crystal  space group  case  functional  plasma energy from the DMFT conductivity integrated up to 0.5 eV [eV]
Ni$_{11}$GaGe$_6$O$_{24}$  P$\bar{3}$m1, trigonal  u: 6.0, double counting: following, bands: r2scan, kelvin: 600, wavelength: 5000  r2SCAN+DMFT at 600 K with U = 6 eV and no U on the anions, paramagnetic, from the conductivity under 0.5 eV  1.57